Q: What does r2SCAN+U+rVV10 give for PuFe2I8 (#12)?
A: The volume is 39.8 Å³/atom.

Task: estimate the r2SCAN+U+rVV10 result for VMgCsI6 (#5).
Answer: electron mass (at 2° from the normal to the bc plane) 2.7 m_e and electron mass (along b) 4.6 m_e

Q: What does r²SCAN give for Al3CuLa2 (#194)?
A: The permittivity at 633 nm (ε1) is -2.7 and the permittivity at 633 nm (ε2) is 30.

Task: estimate the HSE06 result for Se vacancy in LiAsSe2 (Cc) (site 4a at 0.01 0.26 0.52) (remark: further charges may be stable).
Answer: transition level above valence band (+2/+1) 0.59 eV and transition level below conduction band (+2/+1) 0.69 eV

Task: estimate the r²SCAN result for RuScY (#189).
Answer: plasma frequency 1.29 eV, rms Fermi velocity 2.67 ×10⁵ m/s, resistivity times mean free path 82.9 ×10⁻¹⁶ Ω m², lowest plasma frequency 1.14 eV, highest plasma frequency 1.36 eV and resistivity times mean free path along best axis 76.9 ×10⁻¹⁶ Ω m²

Q: What does r²SCAN give for AcCO (#12)?
A: The electrons per atom (filled shells, O 2p) is 4.7 and the band centre from the valence band top (filled shells, O 2p) is -1.25 eV.

Task: estimate the r²SCAN result for TbAl4 (Imma).
Answer: bulk modulus 83 GPa

Q: What does r²SCAN give for La2H3P3O9 (#62)?
A: The electrons per atom (filled shells, La 5d) is 1.0, the band centre from the valence band top (filled shells, La 5d) is -2.97 eV, the electrons per atom (filled shells, La 4f) is 0.2, the band centre from the valence band top (filled shells, La 4f) is -1.93 eV, the electrons per atom (filled shells, H 1s) is 1.1 and the band centre from the valence band top (filled shells, H 1s) is -3.72 eV.

Q: What does WC give for Pb3Hf2ZrO9 (P3m1) (remark: doubtful: it includes the strain energy of another functional's geometry)?
A: The energy of formation is -2.64 eV/atom.

Q: What does r²SCAN give for Ca2ZnPN (P21/m) (at 600 K)?
A: The lattice thermal conductivity is 2.6 W/(m K), the isotopically pure lattice thermal conductivity is 2.7 W/(m K), the lattice thermal conductivity in 100 nm grains is 2.1 W/(m K), the lattice thermal diffusivity is 1.2 mm²/s, the isochoric heat capacity is 2.14 MJ/(m³ K) and the heat capacity weighted anharmonic linewidth percent of frequency is 3.8.

Q: What does r²SCAN give for a Zr–N defect pair (Zr_Al–N_i) in 2H-aluminium nitride?
A: The binding energy (positive if they attract) (Zr_Al(+1) + N_i(+1) → Zr_Al–N_i(+2)) is -0.56 eV, the binding energy (positive if they attract) (Zr_Al(+1) + N_i(0) → Zr_Al–N_i(+1)) is 0.91 eV, the binding energy (positive if they attract) (Zr_Al(+1) + N_i(-1) → Zr_Al–N_i(0)) is 1.70 eV and the binding energy (positive if they attract) (Zr_Al(-1) + N_i(-1) → Zr_Al–N_i(-2)) is 2.94 eV.

Q: What does r2SCAN+rVV10 give for Y5As4Te (#71) (remark: metallic, and in good metals electrons carry most of the heat)?
A: The bulk over shear modulus is 1.46, the longitudinal sound speed is 5.19 km/s, the transverse sound speed is 3.10 km/s, the mean sound speed is 3.43 km/s, the Debye temperature is 348 K and the minimum lattice thermal conductivity is 0.74 W/(m K).

Task: estimate the PBEsol result for Ba2SrSO6 (Fm-3m) (remark: doubtful).
Answer: hole mass (harmonic mean over directions) 2.069 m_e

Q: What does r2SCAN+rVV10 give for NpCs4O5 (#87)?
A: The electron mass (in the ab plane) is 1.1 m_e and the electron mass (along c) is 0.73 m_e.

Q: What does r2SCAN+U give for FeCs3I4BrF (#7)?
A: The energy of formation is -1.53 eV/atom.

Task: estimate the r2SCAN+rVV10 and r2SCAN result for Mo2WTe2Se4 (#156).
Answer: mean electronic permittivity 13.12

Q: What does r2SCAN+rVV10 give for SnNpCsSe3 (#11)?
A: The magnetisation is 0.22 T.

Task: estimate the r²SCAN result for GaCuAs2Se2 (#8).
Answer: shear modulus 19 GPa and Young's modulus 51 GPa

Q: What does r²SCAN give for Ni5SbAs (P4/mmm)?
A: The absorption of a small sphere in water (400 to 700 nm) is 20 μm²/μm³ and the absorption of a small sphere in water (700 to 1350 nm) is 5.7 μm²/μm³.

Q: What does r2SCAN+rVV10 shifted to the HSE06 gap give for InI2Br (P1)?
A: The computed onset above band gap is 0.24 eV, the onset of direct absorption at 10 per μm is 3.17 eV, the direct absorption at 589 nm is 0.00 per μm and the efficiency of an ideal solar cell 0.5 μm thick by direct absorption is 5.8 %.

Q: What does r²SCAN give for germanium disulphide (GeS2) (#122) ((100) plane strained biaxially by -1%)?
A: The mean electron mass is 0.90 m_e.

Q: What does r²SCAN give for AlInZnS4 (#82) ((100) plane strained biaxially by +3%)?
A: The lattice constant c is 10.73 Å, the density is 3.417 g/cm³, the mean distance to the nearest neighbour is 2.313 Å, the shortest distance from Zn to its first shell of neighbours is 2.355 Å, the longest distance from Zn to its first shell of neighbours is 2.358 Å and the strain normal to the (100) plane is -3.360 %.

Task: estimate the HSE06 result for C7H11N3O (P21/m).
Answer: computed band gap 5.43 eV

Q: What does r²SCAN give for low quartz (silicon(IV) oxide)?
A: The bulk modulus is 38 GPa.
In the lab, SiO2 (P3221) shows a bulk modulus of 37 GPa (α-quartz).

Q: What does r2SCAN+rVV10 give for Ta3In2Se6 (#187)?
A: The colour CIELAB (L*) is 68, the colour CIELAB (a*) is 0.00, the colour CIELAB (b*) is -8 and the colour CIELAB (C*) is 8.

Q: What does r2SCAN+rVV10 give for ZnHg2F8 (#2)?
A: The electron mass within layers is 1.6 m_e, the electron density of states mass is 4.1 m_e, the effective density of conduction states at 300 K is 2.1e+20 per cm³, the distance to the next conduction band of its spin is 0.14 eV, the hole mass is 4.8 m_e and the hole mass within layers is 3.3 m_e.

Task: estimate the r2SCAN+rVV10 result for TiBiO3Cl (#12).
Answer: hole mass (along b) 2.0 m_e, hole mass (at 16° from the normal to the ab plane) 4.4 m_e and hole mass (at 16° from a) 9.4 m_e

Q: What does r2SCAN+rVV10 give for P-4m2 AlInAs2(001) [zincblende (100)] on P3121 Te(10-10)?
A: The work of separation is 0.685 J/m², the shortest distance across is 2.67 Å and the interface dipole is -0.212 eV.

Q: What does r2SCAN+rVV10 and r2SCAN give for AlScSr2Se5 (#36)?
A: The electron Frohlich coupling is 1.86, the electron polaron binding is 48 meV, the electron polaron mass is 0.86 m_e, the hole Frohlich coupling is 2.17, the hole polaron binding is 56 meV and the hole polaron mass is 1.4 m_e.

Task: estimate the r2SCAN+rVV10 result for gadolinium sesquichloride (Gd2Cl3) (#12) (T/K = 300).
Answer: median free path (heat carriers) 32 nm, median speed (heat carriers) 1.7 km/s and median lifetime (heat carriers) 17 ps

Task: estimate the r²SCAN result for LiNaSeO4 (#82).
Answer: distance to the next valence band 0.00 eV

Q: What does HSE06 give for a Mg self-interstitial (Mg_i) in corundum-type Ta2Mg4O9 (remark: further charges may be stable)?
A: The transition level above valence band (+2/+1) is 5.09 eV, the transition level below conduction band (+2/+1) is 0.96 eV, the transition level above valence band (+1/0) is 5.29 eV and the transition level below conduction band (+1/0) is 0.76 eV.